Calculated properties

1. PtSr2Ba2 (space group C2/m): r2SCAN+rVV10 bulk modulus 13 GPa
2. GaLiAs4 (space group P2_1/c): r2SCAN+rVV10 bulk modulus 39 GPa
3. MnCd2Te3 (space group P3m1): r²SCAN bulk modulus 40 GPa
4. GaZnTi (space group P6_3/mmc): HSE12s bulk modulus 121 GPa
5. Cr3SiB4 (space group Pmmm): r²SCAN bulk modulus 273 GPa
6. La3TlO6 (space group Cmc2_1): r²SCAN bulk modulus 115 GPa
7. Ti5TaAl2 (space group Pbam): r²SCAN bulk modulus 121 GPa
8. PtFeHf2Sb2 (space group I-42d): HSE06 bulk modulus 158 GPa